Calculated properties

Calculations on a La atom occupying a Sr lattice site in CaSiSr (Pnma) (at the allowed chemical potentials that minimize its formation energy) with r2SCAN with HSE06 band edges yield a ΔH_f (E_F = E_VBM + E_g/2) of 0.02 eV.
Calculations on Ta on Mo's site in Mo2O4(P2O7) (Pnma) (site 4c at 0.25 0.25 0.48, in the growth that favours it most) with r2SCAN with HSE06 band edges (remark: further charges may be stable) yield a ΔH_f (E_F = E_VBM + E_g/2) of 2.70 eV.
With r2SCAN with HSE06 band edges, we obtain for a H interstitial in Au₂CaO₄ (I4₁/a) (in equilibrium with the competing phases the host would decompose into) a ΔH_f (E_F = E_VBM + E_g/2) of 1.38 eV.
Calculations on B on Ge's site in Ba2Ge (Pnma) (in the growth that favours it most) with r2SCAN with HSE06 band edges (remark: further charges may be stable) yield a ΔH_f (E_F = E_VBM + E_g/2) of 2.13 eV.
With r2SCAN with HSE06 band edges, we obtain for N on O's site in Sr2Sc2(B2O5)(BO3)2 (P-1) (site 1a at 0 0 0, in the growth that favours it most) (remark: further charges may be stable) a ΔH_f (E_F = E_VBM + E_g/2) of 1.37 eV.
With r2SCAN with HSE06 band edges, we obtain for a Ni atom occupying a Sn lattice site in strontium tin oxide (Cmcm) (at the allowed chemical potentials that minimize its formation energy) (remark: further charges may be stable) a ΔH_f (E_F = E_VBM + E_g/2) of 1.79 eV.
With r2SCAN with HSE06 band edges, we obtain for Mg on Cu's site in Cu2Al2TeSe3 (C2) (in the growth that favours it most) a ΔH_f (E_F = E_VBM + E_g/2) of 0.84 eV.
With r2SCAN with HSE06 band edges, we obtain for a Cu atom occupying a Zn lattice site in 15R-zinc monosulfide (R3m) (3a site at x = 0, y = 0, z = 0, growth conditions giving the lowest defect formation energy) (remark: further charges may be stable) a ΔH_f (E_F = E_VBM + E_g/2) of 0.04 eV.
With r2SCAN with HSE06 band edges, we obtain for As on O's site in alpha-Al2O3 (R-3c) (in the growth that favours it most) (remark: further charges may be stable) a ΔH_f (E_F = E_VBM + E_g/2) of 8.00 eV.
Calculations on Cd on Se's site in MgCd4Se5 (I-4) (site 2c at 0 0.5 0.25, in the growth that favours it most) with r2SCAN+rVV10 with HSE06 band edges yield a ΔH_f (E_F = E_VBM + E_g/2) of 1.47 eV.
With r2SCAN with HSE06 band edges, we obtain for Mg on Ag's site in AgMg2GaS4 (I-42m) (in the growth that favours it most) (remark: further charges may be stable) a ΔH_f (E_F = E_VBM + E_g/2) of 0.23 eV.
Calculations on a Cd vacancy in CdCu₂GeS₂Se₂ (C2) (at the allowed chemical potentials that minimize its formation energy) with r2SCAN with HSE06 band edges yield a ΔH_f (E_F = E_VBM + E_g/2) of 1.12 eV.
Calculations on Fe on Tb's site in Tb2SiCl2 (P-3m1) (in the growth that favours it most) with r2SCAN+rVV10 with HSE06 band edges yield a ΔH_f (E_F = E_VBM + E_g/2) of 3.25 eV.
With r2SCAN with HSE06 band edges, we obtain for an Al atom occupying a Si lattice site in chalcopyrite beryllium silicon nitride (at the allowed chemical potentials that minimize its formation energy) (remark: further charges may be stable) a ΔH_f (E_F = E_VBM + E_g/2) of 1.24 eV.
Calculations on a Se vacancy in ordered Mg₀.₇₅Zn₀.₂₅Se (P-43m) (at the allowed chemical potentials that minimize its formation energy) with r2SCAN+rVV10 with HSE06 band edges (remark: further charges may be stable) yield a ΔH_f (E_F = E_VBM + E_g/2) of 2.42 eV.
With r2SCAN+rVV10 with HSE06 band edges, we obtain for an As vacancy in AsCa₆PSb₂ (P2₁/c) (at the allowed chemical potentials that minimize its formation energy) a ΔH_f (E_F = E_VBM + E_g/2) of 1.51 eV.
With r2SCAN with HSE06 band edges, we obtain for a Sn atom occupying a Bi lattice site in rooseveltite (bismuth orthoarsenate) (at the allowed chemical potentials that minimize its formation energy) a ΔH_f (E_F = E_VBM + E_g/2) of 1.68 eV.
With r2SCAN with HSE06 band edges, we obtain for a F vacancy in FLuO₃Se (P2₁/m) (at the allowed chemical potentials that minimize its formation energy) (remark: further charges may be stable) a ΔH_f (E_F = E_VBM + E_g/2) of 2.41 eV.
Calculations on Al on Sn's site in Mg4SnSe6 (Cc) (in the growth that favours it most) with r2SCAN+rVV10 with HSE06 band edges yield a ΔH_f (E_F = E_VBM + E_g/2) of -0.11 eV.
With r2SCAN with HSE06 band edges, we obtain for a Mo atom occupying an As lattice site in tilasite (AsCaFMgO₄) (at the allowed chemical potentials that minimize its formation energy) a ΔH_f (E_F = E_VBM + E_g/2) of -0.14 eV.
Calculations on a Sn vacancy in As₄BeSn₂Zn (I-4) (Wyckoff position 2b at (0, 0, 0.5), most favourable chemical potential limit for the defect) with r2SCAN with HSE06 band edges (remark: further charges may be stable) yield a ΔH_f (E_F = E_VBM + E_g/2) of 1.81 eV.
With r2SCAN with HSE06 band edges, we obtain for a N atom occupying an O lattice site in Lu₂O₁₁Ti₄ (C2/c) (lattice site 4e (0, 0.68, 0.25), growth environment where the defect forms most readily) (remark: further charges may be stable) a ΔH_f (E_F = E_VBM + E_g/2) of 1.83 eV.
Calculations on a Ta atom occupying a Mo lattice site in Cu₂MoSe₄ (P-42m) (at the allowed chemical potentials that minimize its formation energy) with r2SCAN+rVV10 with HSE06 band edges yield a ΔH_f (E_F = E_VBM + E_g/2) of 0.40 eV.
With r2SCAN with HSE06 band edges, we obtain for a Li atom occupying a Mg lattice site in magnesium selenate (Pnma) (in equilibrium with the competing phases the host would decompose into) a ΔH_f (E_F = E_VBM + E_g/2) of 0.55 eV.
With r2SCAN with HSE06 band edges, we obtain for a Ba vacancy in BaP₁₀ (Cmc2₁) (at the allowed chemical potentials that minimize its formation energy) (remark: further charges may be stable) a ΔH_f (E_F = E_VBM + E_g/2) of 1.73 eV.
Calculations on O vacancy in CdMoTeO6 (P-421m) (site 4e at 0.18 0.68 0.43, in the growth that favours it most) with r2SCAN+rVV10 with HSE06 band edges yield a ΔH_f (E_F = E_VBM + E_g/2) of 0.73 eV.
With r2SCAN with HSE06 band edges, we obtain for C on N's site in BaSi2O2N2 (Pbcn) (in the growth that favours it most) a ΔH_f (E_F = E_VBM + E_g/2) of 2.15 eV.
Calculations on a Cd vacancy in AsCdPSi (I2₁2₁2₁) (at the allowed chemical potentials that minimize its formation energy) with r2SCAN with HSE06 band edges yield a ΔH_f (E_F = E_VBM + E_g/2) of 1.35 eV.
With r2SCAN+rVV10 with HSE06 band edges, we obtain for a H interstitial in AgCdInSe₃ (Cm) (at the allowed chemical potentials that minimize its formation energy) a ΔH_f (E_F = E_VBM + E_g/2) of 1.14 eV.
With r2SCAN+rVV10 with HSE06 band edges, we obtain for S on P's site in SrCa2P2 (P-3m1) (in the growth that favours it most) a ΔH_f (E_F = E_VBM + E_g/2) of -0.08 eV.
With r2SCAN with HSE06 band edges, we obtain for an Y atom occupying a Sr lattice site in monazite-type strontium selenate (in equilibrium with the competing phases the host would decompose into) a ΔH_f (E_F = E_VBM + E_g/2) of 0.60 eV.
With r2SCAN+rVV10 with HSE06 band edges, we obtain for an O atom occupying a Te lattice site in Nb₂SiTe₄ (P2₁/c) (lattice site 4e (0.12, 0.73, 0.88), growth environment where the defect forms most readily) a ΔH_f (E_F = E_VBM + E_g/2) of 2.74 eV.